Task: estimate the r²SCAN result for the 121Sb Mössbauer spectrum of Sr2MgIr4Sb3 (P-4m2).
Answer: average isomer shift relative to InSb 2.45 mm/s